DFT results

At the r2SCAN+rVV10 level, BaPd(SeO₃)₂ (C2/c) shows a magnetic moment of 0.00 μB per formula unit.
At the r2SCAN+rVV10 level, HgCd₄Te₅ (I4̄) shows a magnetic moment of 0.00 μB per formula unit.
According to r2SCAN, TlAs (Fm-3m) has a magnetic moment of 0.00 μB per formula unit.
According to r2SCAN+rVV10, HgZn₃Se₄ (P4̄3m) has a magnetic moment of 0.00 μB per formula unit.
At the r2SCAN level, Y₂CuAl₃ (R3̄m) shows a magnetic moment of 0.00 μB per formula unit.
According to r2SCAN, TiW₂CoB₃ (Cmcm) has a magnetic moment of 0.00 μB per formula unit.
According to r2SCAN, Lu₂BeSi (P2₁/m) has a magnetic moment of 0.5 μB per formula unit.
According to PBE0, RaCaDy4O8 (Pmc21) (remark: 4f moments left out) has a magnetic moment of 0.00 μB per formula unit.
According to HSEsol, CoCuAg8 (Cmmm) (remark: not the ground state) has a magnetic moment of 2.03 μB per formula unit.
At the r2SCAN level, Ba4Sb2O9 (C2/c) shows a magnetic moment of 0.00 μB per formula unit.
At the r2SCAN+U+rVV10 level, Cs₂MoICl₅ (C2) shows a magnetic moment of 0.00 μB per formula unit.
At the HSE06 level, trirutile Ta₂VO₆ shows a magnetic moment of 0.00 μB per formula unit.
According to r2SCAN, Ag₃Zn (P6₃/mmc) has a magnetic moment of 0.00 μB per formula unit.
According to r2SCAN, Mn₅Pd₆Ga (Immm) has a magnetic moment of 0.00 μB per formula unit.
At the r2SCAN level, CrO₃ (Ama2) shows a magnetic moment of 0.00 μB per formula unit.
According to r2SCAN, Sr2Ag2NiO2Se2 (I4/mmm) (remark: other calculations of this phase find no net moment) has a magnetic moment of 1.72 μB per formula unit.